Within r2SCAN with HSE06 band edges, substitutional Li on the Be site in Be2PN3 in No. 36 (remark: further charges may be stable) is found to have an emission width at 300 K (electron capture at charge 0) of 0.71 eV. Electrons as charge carriers in antiperovskite Y3AlC was studied in r2SCAN+SOC (remark: The undoped crystal's own electrons and holes change the coefficient by 10 μV/K or more up to 10²⁰ per cm³ at 300 K, up to 10²⁰ at 600 K and up to 10²¹ at 900 K, and the second set's often at heavier doping and lower temperature too. Those values hang on the overlap, and on giving electrons and holes the same relaxation time. r2SCAN can close a real gap. HSE06 gives these bands no gap), where its Seebeck coefficient at 900 K (doping 1e+18 per cm³) equals -22 μV/K, its Seebeck coefficient at 900 K (doping 1e+19 per cm³) equals -24 μV/K, its Seebeck coefficient at 900 K (doping 1e+20 per cm³) equals -37 μV/K and its Seebeck coefficient at 900 K (doping 1e+21 per cm³) equals -84 μV/K. Within HSE06 hybrid DFT, substitutional F on the S site adjacent to a H interstitial in 2H-molybdenum disulfide in No. 194 is found to have a transition level above valence band (+2/0) of 0.13 eV, a transition level below conduction band (+2/0) of 1.30 eV, a transition level above valence band (0/-1) of 1.08 eV and a transition level below conduction band (0/-1) of 0.36 eV. a RhAsO4(1 0 1) slab in No. 109 (O-terminated, with RhO2 beneath, from the bulk band edges) was studied in r2SCAN meta-GGA, where its surface ionization energy equals 6.70 eV.